Simulation summary

Task: estimate the MACE-MPA-0 (machine-learned potential) result for LuYO3 in P-3m1, no. 164.
Answer: unit-cell volume (Z = 2) 132.6 Å³ and volume per atom 13.26 Å³

Q: What does revTPSS give for Y3Sc2Ge3 in P63/mcm?
A: The volume of the conventional unit cell is 360.3 Å³ and the number of formula units Z is 2.

Task: estimate the r2SCAN meta-GGA result for CuPd9Nb2 in P4/mmm, no. 123.
Answer: unit-cell volume 179.4 Å³ and number of atoms in the cell 12

Q: What does DFT (PBEsol) give for AlB3P4 in R3m, no. 160?
A: The unit-cell volume (hexagonal axes) is 322.4 Å³, the number of atoms in the cell is 24 and the volume per atom is 13.43 Å³.